HSE06 hybrid DFT run on SrAg2Zn [R3m] finished: ΔEf = -0.18 eV/atom
r2SCAN+U run on Ba₂CuF₁₄Fe₂Mg [No. 15] finished: ΔEf = -3.18 eV/atom
r2SCAN meta-GGA run on Ba₂O₆ScZr [No. 225] finished: ΔEf = -3.32 eV/atom
r2SCAN+U run on BaFeO₆Po [No. 5] finished: ΔEf = -1.57 eV/atom
RPA@r2SCAN run on AlMg₂ [No. 63] finished: ΔEf = 0.01 eV/atom
RPA@r2SCAN run on Ta₄V₃ [No. 191] finished: ΔEf = -0.02 eV/atom
HSE06 hybrid DFT run on As₂Ba₄O [No. 107] (remark: doubtful: it includes the strain energy of another functional's geometry) finished: ΔEf = -1.68 eV/atom
r2SCAN meta-GGA run on N₂S₂SeY₄ [No. 12] finished: ΔEf = -2.18 eV/atom
r2SCAN meta-GGA run on BaWF6 [P312] finished: ΔEf = -3.05 eV/atom
HSE06 hybrid DFT run on BaGaSb₃Sn [No. 11] (remark: doubtful: it includes the strain energy of another functional's geometry) finished: ΔEf = -0.38 eV/atom
AM05 run on Al₅AsSb₄ [No. 160] (remark: doubtful: it includes the strain energy of another functional's geometry) finished: ΔEf = -0.15 eV/atom
r2SCAN meta-GGA run on AlCeRh [No. 62] finished: ΔEf = -0.88 eV/atom
r2SCAN meta-GGA run on N₈Pb₂S₃Sc₁₂ [No. 187] finished: ΔEf = -1.91 eV/atom
r2SCAN meta-GGA run on ZrPd9Au2 [P4/mmm] finished: ΔEf = -0.35 eV/atom
r2SCAN+rVV10 run on C₁₁H₁₁N₅O₅ [No. 2] finished: ΔEf = -0.32 eV/atom
PET-MAD-S 1.6 (machine-learned potential) run on CaK₂Se₄Sn [No. 10] finished: ΔEf = -1.31 eV/atom